DFT results

| Formula | Symmetry | Method | Result |
|---|---|---|---|
| ordered Sn1.5GeSi0.5N4 | R3m | PET-OMat-S (machine-learned potential) | unit cell volume (hexagonal axes, 42 atoms) 485.6 Å³ |
| LiPdH | P4/mmm | vdW-DF-cx | unit cell volume (Z = 1) 29.67 Å³ |
| BaCdSiS4 | I222 | HSEsol | unit cell volume (14 atoms) 360.1 Å³ |
| LaHfCoSi | Pmm2 | DFT-r2SCAN | unit cell volume (80 atoms) 1702 Å³; volume per atom 21.27 Å³ |